Within r²SCAN+rVV10, a-Ge25As15Te60 (at.%) (remark: a learned potential made the glass; this method failed its lab check; its conductivities tend to be low) is found to have a harmonic (Allen-Feldman) thermal conductivity at 600 K of 0.132 W m⁻¹ K⁻¹.

Within r²SCAN shifted to the HSE06 gap, Li5PaSe5 in #12 is found to have a refractive index n (λ → ∞) of 2.36, an electronic part of the relative permittivity (εel) of 5.56, a refractive index at 589 nm of 2.65, an optical birefringence (λ → ∞) of 0.034, an optical anisotropy Δn (589 nm) of 0.164 and an E_onset (direct absorption, α = 1/μm) of 2.46 eV.

Sc2Pd3In2 in #166 was studied in r²SCAN, where its E_f equals -0.80 eV/atom.

Within r²SCAN+rVV10, Pt(SO4)2 in C2/m is found to have a K0 of 23 GPa.

Within r²SCAN with spin–orbit coupling, hole-type charge carriers in AlSiTe in #166 (remark: The undoped crystal's own electrons and holes change the coefficient by 10 μV/K or more up to 10¹⁸ per cm³ at 900 K, and the second set's often at heavier doping and lower temperature too. Those values hang on the gap, and on giving electrons and holes the same relaxation time. r2SCAN usually makes a gap too narrow. HSE06 gives these bands a gap of 1.44 eV) is found to have a largest ratio of power factor to scattering time at 300 K of 4.0 ×10¹⁰ W/(m K² s), a largest ratio of power factor to scattering time at 600 K of 11 ×10¹⁰ W/(m K² s) and a largest ratio of power factor to scattering time at 900 K of 18 ×10¹⁰ W/(m K² s).

Within r²SCAN+DMFT at 600 K with a fixed double counting, paramagnetic, ScFeC in #131 (double counting: fixed, bands: r2scan, kelvin: 600) is found to have an Eg (DMFT, paramagnetic) of 0.0 eV, a maximum persistent local magnetic moment along one axis in the paramagnetic state (DMFT) of 0.72 μB and a largest equal-time local moment ⟨m_z²⟩^(1/2) from dynamical mean-field theory (DMFT) of 1.84 μB.

TlGaPBi in Cc was studied in GGA-PBEsol, where its N(E) within ~0.2 eV of EF equals 0.055 states/eV per atom.

Within r²SCAN+rVV10, Cs2ScInBr6 in #148 is found to have a band gap pressure coefficient of -205 meV/GPa, a calculated ∂Eg/∂(ln V) of 3.63 eV, a calculated dE_g^dir/d ln V of 3.52 eV and a K of 17.7 GPa.